Computed values

C2H5N3OS in P21/c, monoclinic
functional: r2SCAN+rVV10
E above hull: 169 meV atom⁻¹
cohesive energy: 4.22 eV/atom
D_calc: 1.63 g/cc

CaBr2·4H2O in P-1, triclinic
functional: r2SCAN+rVV10
E above hull: 0.0 meV atom⁻¹
cohesive energy: 3.70 eV/atom
D_calc: 2.66 g/cc

Na2MgSi in P63/mmc, hexagonal
functional: DFT-r2SCAN
E above hull: 5 meV atom⁻¹
cohesive energy: 2.22 eV/atom
D_calc: 1.74 g/cc

MnIn2SeS3 in P1
functional: r2SCAN+rVV10
E above hull: 48 meV atom⁻¹
cohesive energy: 3.77 eV/atom
D_calc: 4.31 g/cc
measured: MnIn2SeS3 (spinel, Fd-3m): density 4.73 g/cm³ (hydrostatic weighing)

C12H18BrNO3 in P21, monoclinic
functional: r2SCAN+rVV10
E above hull: 182 meV atom⁻¹
cohesive energy: 4.54 eV/atom
D_calc: 1.59 g/cc

tetragonal YOF in P4/nmm
functional: DFT-r2SCAN
E above hull: 114 meV atom⁻¹
cohesive energy: 6.71 eV/atom
D_calc: 5.01 g/cc
measured: YOF (rhombohedral, R-3m): density 5.23 g/cm³ (powder, X-ray density, X-ray diffraction)

Cs3BS3 in P21/c, monoclinic
functional: r2SCAN+rVV10
E above hull: 0.0 meV atom⁻¹
cohesive energy: 3.83 eV/atom
D_calc: 3.70 g/cc

Sn3Sb4 in P-43m, cubic
functional: r2SCAN+rVV10
E above hull: 49 meV atom⁻¹
cohesive energy: 3.05 eV/atom
D_calc: 5.84 g/cc
heat of formation with spin-orbit effects included: 0.038 eV/atom

YbIn2Se4 in Cccm, orthorhombic
functional: r2SCAN+rVV10
E above hull: 40 meV atom⁻¹
cohesive energy: 3.72 eV/atom
D_calc: 6.38 g/cc
heat of formation with spin-orbit effects included: -1.088 eV/atom

LaBiOTe2 in P4/nmm
functional: r2SCAN+rVV10
E above hull: 66 meV atom⁻¹
cohesive energy: 4.66 eV/atom
D_calc: 7.08 g/cc
heat of formation with spin-orbit effects included: -1.705 eV/atom

Sr3La4O9 in R3
functional: DFT-r2SCAN
E above hull: 113 meV atom⁻¹
cohesive energy: 6.22 eV/atom
D_calc: 5.37 g/cc

Cu2RuO5 in C2/m, monoclinic
functional: r2SCAN+U
E above hull: 90 meV atom⁻¹
D_calc: 4.82 g/cc

Cs2NaSbF6 in R-3m, rhombohedral
functional: DFT-r2SCAN
E above hull: 86 meV atom⁻¹
cohesive energy: 3.80 eV/atom
D_calc: 4.44 g/cc
heat of formation with spin-orbit effects included: -2.769 eV/atom

TlSbH2F8 in C2/m
functional: r2SCAN+rVV10
E above hull: 43 meV atom⁻¹
cohesive energy: 3.59 eV/atom
D_calc: 4.59 g/cc
heat of formation with spin-orbit effects included: -2.163 eV/atom

La2CrO2Se2 in P-1, triclinic
functional: DFT-r2SCAN
E above hull: 7 meV atom⁻¹
cohesive energy: 5.80 eV/atom
D_calc: 6.12 g/cc

Al2O3 in P1, triclinic
functional: DFT-r2SCAN
E above hull: 97 meV atom⁻¹
cohesive energy: 6.35 eV/atom
D_calc: 3.48 g/cc
measured: Al2O3 (phase not stated): cohesive energy 3081.9 kJ/mol (atomization enthalpy from thermochemical formation enthalpies), density 4 g/cm³ (300 K)